Task: estimate the DD-r²SCANH with spin-orbit coupling result for RbAu(IO3)4 (C2).
Answer: excess of the least direct gap over the band gap by DD-r2SCANH 0.04 eV

Q: What does DD-r²SCANH with spin-orbit coupling give for Rb3BiF6 (R-3)?
A: The excess of the least direct gap over the band gap by DD-r2SCANH is 0.03 eV.

Task: estimate the DD-r²SCANH with spin-orbit coupling result for cadmium silicon phosphide chalcopyrite.
Answer: excess of the least direct gap over the band gap by DD-r2SCANH 0.00 eV

Q: What does DD-r²SCANH with spin-orbit coupling give for thallium chloride (Pm-3m)?
A: The excess of the least direct gap over the band gap by DD-r2SCANH is 0.39 eV.

Q: What does DD-r²SCANH with spin-orbit coupling give for cubic cesium strontium chloride?
A: The excess of the least direct gap over the band gap by DD-r2SCANH is 0.16 eV.

Q: What does DD-r²SCANH with spin-orbit coupling give for cadmium hydroxybromide (C2/m)?
A: The excess of the least direct gap over the band gap by DD-r2SCANH is 0.24 eV.

Q: What does DD-r²SCANH with spin-orbit coupling give for CaCu2S2 (P-3m1)?
A: The excess of the least direct gap over the band gap by DD-r2SCANH is 0.00 eV.

Q: What does DD-r²SCANH give for Na2MgTiS4 (I-4)?
A: The excess of the least direct gap over the band gap by DD-r2SCANH is 0.25 eV.